r2SCAN+U predicts that Bi17W3O33 in P1 has a volume magnetization μ_0M of 0.014 T.

PBEsol predicts that Lu9ZnGa2 in Cmmm has a wavenumber of the lowest-lying optical phonon at the Brillouin zone centre (negative if imaginary) of 60.52 cm^-1.

r2SCAN+rVV10 with HSE06 band edges predicts that a Cd interstitial (Cd_i) in hexagonal cadmium telluride (remark: further charges may be stable) has a (2+/1+) charge transition level above the VBM of 0.77 eV, a (2+/1+) charge transition level below the CBM of 0.85 eV, a (1+/0) charge transition level above the VBM of 1.16 eV and a (1+/0) charge transition level below the CBM of 0.45 eV.

r2SCAN predicts that Ti3W2O12(110) surface in Pbcn has a specific surface energy of 0.76 J/m².